{"formula": "KAmNb6Cl18", "sg": "R3, no. 146", "xc": "r2SCAN+rVV10", "Am spin moment magnitude (with SOC) [Bohr magnetons]": 5.78, "net spin moment μ_S from a spin-orbit calculation [μB per formula unit]": 6.35}
{"formula": "Ba2CuZnSb2F14", "sg": "C2/c, no. 15", "xc": "r2SCAN", "Cu spin moment magnitude (with SOC) [Bohr magnetons]": 0.76, "net spin moment μ_S from a spin-orbit calculation [μB per formula unit]": 1.00}